RbAgAl₂Br₈ [P3̄]
functional: r²SCAN+rVV10
principal EFG component Vzz at the Rb site: 0.23 ×10²¹ V/m²
asymmetry parameter η of the Rb EFG tensor: 0.00
Rb quadrupolar coupling constant CQ (absolute value): 0.730 MHz
maximum rubidium nuclear quadrupole resonance (NQR) frequency: 0.365 MHz
principal EFG component Vzz at the Ag site: -0.93 ×10²¹ V/m²
asymmetry parameter η of the Ag EFG tensor: 0.00